Simulation summary

With vdW-DF3-opt2, we obtain for half-Heusler MnNiSb a volume of the conventional unit cell of 202.0 Å³ and a number of formula units Z of 4.

With r2SCAN+rVV10, we obtain for Ba₂SnSb₂ (Immm, No. 71) a cell volume of 356.7 Å³ and a number of formula units Z of 2.